| formula | space group | theory | result |
|---|---|---|---|
| Cu8Zn3Si | P1, triclinic | r²SCAN | unscreened plasma frequency 7.02 eV; √⟨v_F²⟩ 9.26 ×10⁵ m/s; ρλ 9.77 ×10⁻¹⁶ Ω m²; lowest plasma frequency ωp 6.51 eV; maximum plasma frequency 7.33 eV; product of bulk resistivity and mean free path (ρ0λ) along the optimal axis 8.93 ×10⁻¹⁶ Ω m² |
| MgZrIrPt | F-43m | r²SCAN | unscreened plasma frequency 5.87 eV; √⟨v_F²⟩ 6.95 ×10⁵ m/s; ρλ 10.3 ×10⁻¹⁶ Ω m² |
| Sc6MgZn5 | Immm, orthorhombic | r²SCAN | unscreened plasma frequency 3.42 eV; √⟨v_F²⟩ 3.42 ×10⁵ m/s; ρλ 15.5 ×10⁻¹⁶ Ω m²; lowest plasma frequency ωp 3.23 eV; maximum plasma frequency 3.55 eV; product of bulk resistivity and mean free path (ρ0λ) along the optimal axis 14.7 ×10⁻¹⁶ Ω m² |
| YRhAu2 | I-4m2, tetragonal | r²SCAN | unscreened plasma frequency 4.28 eV; √⟨v_F²⟩ 5.93 ×10⁵ m/s; ρλ 17.0 ×10⁻¹⁶ Ω m²; lowest plasma frequency ωp 3.96 eV; maximum plasma frequency 4.87 eV; product of bulk resistivity and mean free path (ρ0λ) along the optimal axis 13.4 ×10⁻¹⁶ Ω m² |
| Fe3CoNi6 | P2_1/m, monoclinic | r²SCAN | unscreened plasma frequency 5.53 eV; √⟨v_F²⟩ 4.54 ×10⁵ m/s; ρλ 12.1 ×10⁻¹⁶ Ω m²; lowest plasma frequency ωp 5.44 eV; maximum plasma frequency 5.64 eV; product of bulk resistivity and mean free path (ρ0λ) along the optimal axis 10.7 ×10⁻¹⁶ Ω m² |
| Y3Pt8Zn | R3m, rhombohedral | r²SCAN | unscreened plasma frequency 3.38 eV; √⟨v_F²⟩ 4.05 ×10⁵ m/s; ρλ 18.8 ×10⁻¹⁶ Ω m²; lowest plasma frequency ωp 3.29 eV; maximum plasma frequency 3.55 eV; product of bulk resistivity and mean free path (ρ0λ) along the optimal axis 17.7 ×10⁻¹⁶ Ω m² |
| Sc3Si2 | P4/mbm, tetragonal | r²SCAN | unscreened plasma frequency 2.62 eV; √⟨v_F²⟩ 2.61 ×10⁵ m/s; ρλ 20.5 ×10⁻¹⁶ Ω m²; lowest plasma frequency ωp 2.27 eV; maximum plasma frequency 2.79 eV; product of bulk resistivity and mean free path (ρ0λ) along the optimal axis 18.5 ×10⁻¹⁶ Ω m² |
| La2Ir3PtAs4 | P-4m2, tetragonal | r²SCAN | unscreened plasma frequency 3.10 eV; √⟨v_F²⟩ 4.04 ×10⁵ m/s; ρλ 22.3 ×10⁻¹⁶ Ω m²; lowest plasma frequency ωp 2.77 eV; maximum plasma frequency 3.25 eV; product of bulk resistivity and mean free path (ρ0λ) along the optimal axis 19.8 ×10⁻¹⁶ Ω m² |
| Sc4FeZn | C2/c | r²SCAN | unscreened plasma frequency 1.49 eV; √⟨v_F²⟩ 1.61 ×10⁵ m/s; ρλ 38.2 ×10⁻¹⁶ Ω m²; lowest plasma frequency ωp 0.91 eV; maximum plasma frequency 1.86 eV; product of bulk resistivity and mean free path (ρ0λ) along the optimal axis 26.0 ×10⁻¹⁶ Ω m² |
| SrIr3Si7 | R-3c, rhombohedral | r²SCAN | unscreened plasma frequency 2.18 eV; √⟨v_F²⟩ 3.25 ×10⁵ m/s; ρλ 36.6 ×10⁻¹⁶ Ω m²; lowest plasma frequency ωp 1.90 eV; maximum plasma frequency 2.31 eV; product of bulk resistivity and mean free path (ρ0λ) along the optimal axis 31.4 ×10⁻¹⁶ Ω m² |
| Ba6Ag2Ga | Fmmm, orthorhombic | r2SCAN+rVV10 | unscreened plasma frequency 2.54 eV; √⟨v_F²⟩ 3.37 ×10⁵ m/s; ρλ 27.5 ×10⁻¹⁶ Ω m²; lowest plasma frequency ωp 2.39 eV; maximum plasma frequency 2.78 eV; product of bulk resistivity and mean free path (ρ0λ) along the optimal axis 23.1 ×10⁻¹⁶ Ω m² |
| CrFeGaC | P-3m1, trigonal | r²SCAN | unscreened plasma frequency 2.65 eV; √⟨v_F²⟩ 4.79 ×10⁵ m/s; ρλ 36.1 ×10⁻¹⁶ Ω m²; lowest plasma frequency ωp 0.27 eV; maximum plasma frequency 3.23 eV; product of bulk resistivity and mean free path (ρ0λ) along the optimal axis 24.2 ×10⁻¹⁶ Ω m² |
| Zr6MoTe2 | P-62m, hexagonal | r²SCAN | unscreened plasma frequency 2.74 eV; √⟨v_F²⟩ 2.75 ×10⁵ m/s; ρλ 20.6 ×10⁻¹⁶ Ω m²; lowest plasma frequency ωp 1.89 eV; maximum plasma frequency 3.93 eV; product of bulk resistivity and mean free path (ρ0λ) along the optimal axis 10.7 ×10⁻¹⁶ Ω m² |
| ScCu | Pnma, orthorhombic | r²SCAN | unscreened plasma frequency 3.16 eV; √⟨v_F²⟩ 2.97 ×10⁵ m/s; ρλ 16.2 ×10⁻¹⁶ Ω m²; lowest plasma frequency ωp 2.29 eV; maximum plasma frequency 3.65 eV; product of bulk resistivity and mean free path (ρ0λ) along the optimal axis 12.3 ×10⁻¹⁶ Ω m² |
| Sr2Pt3ZnAl4 | P-4m2, tetragonal | r²SCAN | unscreened plasma frequency 4.68 eV; √⟨v_F²⟩ 5.71 ×10⁵ m/s; ρλ 13.6 ×10⁻¹⁶ Ω m²; lowest plasma frequency ωp 3.23 eV; maximum plasma frequency 5.26 eV; product of bulk resistivity and mean free path (ρ0λ) along the optimal axis 10.7 ×10⁻¹⁶ Ω m² |
| Ni2RhGa | P4/mmm, tetragonal | r²SCAN | unscreened plasma frequency 5.28 eV; √⟨v_F²⟩ 4.36 ×10⁵ m/s; ρλ 8.64 ×10⁻¹⁶ Ω m²; lowest plasma frequency ωp 4.62 eV; maximum plasma frequency 5.58 eV; product of bulk resistivity and mean free path (ρ0λ) along the optimal axis 8.29 ×10⁻¹⁶ Ω m² |
| Y6Pd2In | Immm, orthorhombic | r²SCAN | unscreened plasma frequency 1.59 eV; √⟨v_F²⟩ 2.12 ×10⁵ m/s; ρλ 45.1 ×10⁻¹⁶ Ω m²; lowest plasma frequency ωp 1.42 eV; maximum plasma frequency 1.81 eV; product of bulk resistivity and mean free path (ρ0λ) along the optimal axis 36.1 ×10⁻¹⁶ Ω m² |
| Fe3NiPt4 | Pmma | r²SCAN | unscreened plasma frequency 4.98 eV; √⟨v_F²⟩ 5.37 ×10⁵ m/s; ρλ 15.1 ×10⁻¹⁶ Ω m²; lowest plasma frequency ωp 4.91 eV; maximum plasma frequency 5.04 eV; product of bulk resistivity and mean free path (ρ0λ) along the optimal axis 14.1 ×10⁻¹⁶ Ω m² |
| LaCu6Ge2 | P4/mmm, tetragonal | r²SCAN | unscreened plasma frequency 5.11 eV; √⟨v_F²⟩ 6.64 ×10⁵ m/s; ρλ 13.3 ×10⁻¹⁶ Ω m²; lowest plasma frequency ωp 4.94 eV; maximum plasma frequency 5.45 eV; product of bulk resistivity and mean free path (ρ0λ) along the optimal axis 12.7 ×10⁻¹⁶ Ω m² |
| La8Ir4Pd | C2/m, monoclinic | r²SCAN | unscreened plasma frequency 2.59 eV; √⟨v_F²⟩ 3.19 ×10⁵ m/s; ρλ 25.2 ×10⁻¹⁶ Ω m²; lowest plasma frequency ωp 2.35 eV; maximum plasma frequency 2.76 eV; product of bulk resistivity and mean free path (ρ0λ) along the optimal axis 23.4 ×10⁻¹⁶ Ω m² |
| Mg2RuPt9 | P4/mmm, tetragonal | r²SCAN | unscreened plasma frequency 3.48 eV; √⟨v_F²⟩ 3.15 ×10⁵ m/s; ρλ 14.1 ×10⁻¹⁶ Ω m²; lowest plasma frequency ωp 2.17 eV; maximum plasma frequency 3.97 eV; product of bulk resistivity and mean free path (ρ0λ) along the optimal axis 10.9 ×10⁻¹⁶ Ω m² |
| AgCu3Ni4O12 | Im-3, cubic | r2SCAN+U | unscreened plasma frequency 1.69 eV; √⟨v_F²⟩ 1.24 ×10⁵ m/s; ρλ 24.3 ×10⁻¹⁶ Ω m²; spin polarization of the current 100 % |
| PdAu2Ga8 | C2/m | r²SCAN | unscreened plasma frequency 6.67 eV; √⟨v_F²⟩ 9.82 ×10⁵ m/s; ρλ 11.5 ×10⁻¹⁶ Ω m²; lowest plasma frequency ωp 5.98 eV; maximum plasma frequency 7.05 eV; product of bulk resistivity and mean free path (ρ0λ) along the optimal axis 10.5 ×10⁻¹⁶ Ω m² |
| In3Se | R-3m, rhombohedral | r2SCAN+rVV10 | unscreened plasma frequency 5.83 eV; √⟨v_F²⟩ 9.89 ×10⁵ m/s; ρλ 14.9 ×10⁻¹⁶ Ω m²; lowest plasma frequency ωp 5.75 eV; maximum plasma frequency 5.87 eV; product of bulk resistivity and mean free path (ρ0λ) along the optimal axis 14.3 ×10⁻¹⁶ Ω m² |
| Sr2IrSi | R3m, rhombohedral | r2SCAN+rVV10 | unscreened plasma frequency 4.30 eV; √⟨v_F²⟩ 5.54 ×10⁵ m/s; ρλ 15.7 ×10⁻¹⁶ Ω m²; lowest plasma frequency ωp 2.10 eV; maximum plasma frequency 5.05 eV; product of bulk resistivity and mean free path (ρ0λ) along the optimal axis 11.7 ×10⁻¹⁶ Ω m² |
| Zr4ZnSi | P4/mcc | r²SCAN | unscreened plasma frequency 3.25 eV; √⟨v_F²⟩ 2.80 ×10⁵ m/s; ρλ 14.4 ×10⁻¹⁶ Ω m²; lowest plasma frequency ωp 2.88 eV; maximum plasma frequency 3.89 eV; product of bulk resistivity and mean free path (ρ0λ) along the optimal axis 10.9 ×10⁻¹⁶ Ω m² |
| PrCo2B2 | I4/mmm, tetragonal | r²SCAN | unscreened plasma frequency 4.06 eV; √⟨v_F²⟩ 4.66 ×10⁵ m/s; ρλ 14.3 ×10⁻¹⁶ Ω m²; lowest plasma frequency ωp 3.85 eV; maximum plasma frequency 4.44 eV; product of bulk resistivity and mean free path (ρ0λ) along the optimal axis 11.9 ×10⁻¹⁶ Ω m² |
| TiPtZn | P6_3/mmc, hexagonal | r²SCAN | unscreened plasma frequency 3.83 eV; √⟨v_F²⟩ 4.40 ×10⁵ m/s; ρλ 16.2 ×10⁻¹⁶ Ω m²; lowest plasma frequency ωp 3.49 eV; maximum plasma frequency 3.99 eV; product of bulk resistivity and mean free path (ρ0λ) along the optimal axis 14.8 ×10⁻¹⁶ Ω m² |
| BaNi2InSn | P4/nmm | r²SCAN | unscreened plasma frequency 3.87 eV; √⟨v_F²⟩ 4.02 ×10⁵ m/s; ρλ 14.1 ×10⁻¹⁶ Ω m²; lowest plasma frequency ωp 3.02 eV; maximum plasma frequency 4.24 eV; product of bulk resistivity and mean free path (ρ0λ) along the optimal axis 11.5 ×10⁻¹⁶ Ω m² |
| Rb2Am3O6 | C2/m, monoclinic | r²SCAN | unscreened plasma frequency 1.37 eV; √⟨v_F²⟩ 1.98 ×10⁵ m/s; ρλ 57.9 ×10⁻¹⁶ Ω m²; lowest plasma frequency ωp 0.11 eV; maximum plasma frequency 1.68 eV; product of bulk resistivity and mean free path (ρ0λ) along the optimal axis 36.0 ×10⁻¹⁶ Ω m² |
| V5CrGa2 | I4/mmm, tetragonal | r²SCAN | unscreened plasma frequency 2.66 eV; √⟨v_F²⟩ 2.46 ×10⁵ m/s; ρλ 18.7 ×10⁻¹⁶ Ω m²; lowest plasma frequency ωp 1.40 eV; maximum plasma frequency 3.11 eV; product of bulk resistivity and mean free path (ρ0λ) along the optimal axis 13.7 ×10⁻¹⁶ Ω m² |
| LuPd2Sn | Fm-3m, cubic | r²SCAN | unscreened plasma frequency 4.96 eV; √⟨v_F²⟩ 6.62 ×10⁵ m/s; ρλ 13.8 ×10⁻¹⁶ Ω m² |